formula & symmetry & functional & result \\
\hline
La$_3$Ga$_5$SiO$_{14}$ & P3 & r2SCAN & unit-cell volume (23 atoms) 294.9 Å³ \\
Bi$_2$GeO$_5$ & Cmc2$_1$ & PBEsol & unit cell volume (32 atoms) 461.2 Å³ \\
Pd$_6$AuZn & Fm$\bar{3}$m & PBEsol & conventional cell volume 469.1 Å³; number of formula units Z 4 \\
cubic Ag2O & Pn-3m & PBEsol & unit cell volume 104.8 Å³; number of formula units Z 2 \\
AcBi$_{12}$Sc$_{11}$O$_{36}$ & P1 & r2SCAN & unit cell volume (Z = 1) 839.4 Å³ \\
BaCu$_2$AlS$_4$ & I$\bar{4}$2m & r2SCAN & cell volume V 335.5 Å³; number of atoms in the cell 16 \\
Ca$_{16}$N$_8$ClF$_7$ & P$\bar{1}$ & HSE06 & cell volume V 513.3 Å³; number of atoms in the cell 32 \\
Rb2BaPa2O7 & I4/mmm & r2SCAN & unit cell volume 449.8 Å³; number of atoms in the cell 24; volume per atom 18.74 Å³ \\